Ba2ZrS2Te2 (I4/mmm) was studied in PBEsol, where its unit cell volume (Z = 2) equals 427.3 Å³.
Within PBEsol, NbW (R-3m) is found to have a cell volume V (hexagonal axes, 6 atoms) of 101.8 Å³ and a volume per atom of 16.97 Å³.
YbAuCd (P-62m) was studied in r2SCAN, where its cell volume equals 205.9 Å³ and its number of atoms in the cell equals 9.
Within r2SCAN+U, Fe2Li2O5 (C2/m) is found to have a unit cell volume of 346.3 Å³ and a number of atoms in the cell of 36.
Within HSE06, SrO3 (Aea2) is found to have a volume of the unit cell of 230.8 Å³ and a number of atoms in the cell of 16.
V2Zn3Pb3TeO14 (P321) was studied in r2SCAN, where its cell volume equals 335.3 Å³ and its number of atoms in the cell equals 23.
Zr3Ti6CN2 (C2/m) was studied in AM05, where its unit cell volume (Z = 2) equals 359.8 Å³.
Within r2SCAN, β-SrSi2 is found to have a unit cell volume (Z = 4) of 273.4 Å³.
HfSi2N4 (I-42d) was studied in PBEsol, where its volume of the conventional unit cell (28 atoms) equals 288.2 Å³.
HfVCN (I-4m2) was studied in SevenNet-0 (machine-learned potential), where its unit cell volume (16 atoms) equals 170.9 Å³.
AgRbF6 (R-3m) was studied in PBEsol, where its volume of the conventional unit cell (hexagonal axes, Z = 3) equals 391.3 Å³.
Zr3GeO8 (Immm) was studied in PET-MAD-S 1.6 (machine-learned potential), where its volume of the conventional unit cell (24 atoms) equals 286.5 Å³.
MoPtS4 (C2/m) was studied in rev-vdW-DF2, where its volume of the conventional unit cell equals 222.2 Å³ and its number of atoms in the cell equals 12.
FeLiSiO4 (Pc) was studied in r2SCAN+U+rVV10, where its unit-cell volume (Z = 2) equals 166.0 Å³.
TaTe2Br6 (P-1) was studied in r2SCAN+rVV10, where its unit cell volume (18 atoms) equals 585.9 Å³.
FeBaBr4 (I4_122) was studied in r2SCAN+U+rVV10, where its conventional cell volume (Z = 4) equals 896.4 Å³.
ZnY2Te4 (Pnma) was studied in HSE06, where its unit cell volume equals 949.8 Å³ and its number of formula units Z equals 4.
Within r2SCAN, Ca2Pd6Ga (C2/m) is found to have a unit-cell volume (Z = 2) of 324.8 Å³.
Within PET-MAD-S 1.6 (machine-learned potential), Au2TaMg (Pmmm) is found to have a unit-cell volume (4 atoms) of 68.86 Å³ and a volume per atom of 17.22 Å³.
Within LDA, Ti2La3N3O4 (I-4m2) is found to have a conventional cell volume (24 atoms) of 308.1 Å³ and a volume per atom of 12.84 Å³.
Within PBEsol, SnZn4KAs2 (P-6m2) is found to have a cell volume (8 atoms) of 178.2 Å³ and a volume per atom of 22.28 Å³.
Within PBEsol, HgSe (P63/mmc) is found to have a conventional cell volume of 112.3 Å³ and a number of formula units Z of 2.
Within r2SCAN+rVV10, HoCl2F (C2/c) is found to have a unit cell volume of 317.6 Å³ and a number of formula units Z of 4.
Ga6ScY5La3 (F222) was studied in r2SCAN, where its cell volume V (60 atoms) equals 1618 Å³.
Within PBEsol, Lu2TeS (R-3m) is found to have a volume of the conventional unit cell (hexagonal axes, 12 atoms) of 268.0 Å³ and a volume per atom of 22.33 Å³.
AlSr3N3 (P6_3/m) was studied in PET-OMat-S (machine-learned potential), where its cell volume V equals 273.9 Å³ and its number of atoms in the cell equals 14.
Within WC, alpha-AlTi3C2 is found to have a volume of the unit cell of 150.7 Å³, a number of atoms in the cell of 12 and a volume per atom of 12.56 Å³.
AlIn5As2Sb4 (P3m1) was studied in r2SCAN, where its volume of the conventional unit cell (Z = 1) equals 383.2 Å³.
ScGe2BiTe5 (R3m) was studied in LDA, where its volume of the unit cell (hexagonal axes) equals 782.6 Å³, its number of formula units Z equals 3 and its volume per atom equals 28.98 Å³.
Within r2SCAN, SnMgSr2 (Fm-3m) is found to have a cell volume V (Z = 4) of 538.4 Å³.
Within HSE06, SnAg4Pt (C2/m) is found to have a unit cell volume of 214.1 Å³, a number of atoms in the cell of 12 and a volume per atom of 17.85 Å³.
Rb2CAs2 (C2/m) was studied in PBEsol, where its cell volume V (10 atoms) equals 340.5 Å³.